Within PBEsol+SOC, antiperovskite Lu3AlC (Pm-3m) is found to have an electronic DOS in a window of about ±0.2 eV centered on the Fermi energy of 0.227 states/eV per atom.

In2Cu2TeS3 (No. 5) was studied in HSE06, where its calculated minimum vertical gap between the valence and conduction bands equals 1.07 eV and its calculated Eg^SOC equals 1.01 eV.